Calculations on Ga2TeSe (P3m1, No. 156) with PET-OMat-S+D3(BJ) (machine-learned potential) yield a volume of the unit cell of 216.5 Å³, a number of formula units Z of 2 and a volume per atom of 27.07 Å³.

Calculations on MoWGe4 (P4/mmm, No. 123) with PET-OMat-S (machine-learned potential) yield a unit cell volume of 92.46 Å³, a number of formula units Z of 1 and a volume per atom of 15.41 Å³.

With PET-OMat-S (machine-learned potential), we obtain for GaRuU (P-62m, No. 189) a volume of the conventional unit cell of 163.7 Å³, a number of formula units Z of 3 and a volume per atom of 18.19 Å³.

With r2SCAN+rVV10, we obtain for PaAsTe (I4/mmm, No. 139) a unit-cell volume of 301.8 Å³, a number of formula units Z of 4 and a volume per atom of 25.15 Å³.

Calculations on Rh2MnSc (P4/mmm, No. 123) with PBEsol yield a unit cell volume (Z = 1) of 58.79 Å³.

With PW91, we obtain for half-Heusler SnNiZr a unit-cell volume of 233.1 Å³ and a number of formula units Z of 4.

With r2SCAN, we obtain for Co2Na7RbO6 (C2/m, No. 12) a conventional cell volume (32 atoms) of 495.7 Å³ and a volume per atom of 15.49 Å³.

Calculations on ThOSe (P4/nmm, No. 129) with r2SCAN yield a conventional cell volume (Z = 2) of 115.4 Å³ and a volume per atom of 19.24 Å³.

Calculations on KNaCu2Se2 (P-3m1) with r2SCAN+D3(BJ) yield a unit cell volume of 127.1 Å³ and a number of formula units Z of 1.

With r2SCAN+rVV10, we obtain for Y4Se3S2 (C2/m) a cell volume of 454.7 Å³ and a number of atoms in the cell of 18.

Calculations on Al3Ga5C6 (Pm) with PBEsol (remark: doubtful: two programs disagree under PBEsol) yield a cell volume V of 167.0 Å³ and a number of formula units Z of 1.

Calculations on Zn5Cu7Ba (Imm2, No. 44) with r2SCAN yield a unit-cell volume (Z = 2) of 395.2 Å³.

Calculations on Mo3Zn2N (P4132) with r2SCAN yield a cell volume (Z = 4) of 310.6 Å³.

Calculations on Li2CdGeSe2Te2 (Fmm2) with r2SCAN yield a unit cell volume (Z = 4) of 886.2 Å³.

Calculations on CrHfNSe2 (P321) with r2SCAN+rVV10 yield a volume of the conventional unit cell (60 atoms) of 1036 Å³ and a volume per atom of 17.26 Å³.

Calculations on HfRhCuSi2 (I-4m2) with r2SCAN+rVV10 yield a unit cell volume (Z = 2) of 144.0 Å³ and a volume per atom of 14.40 Å³.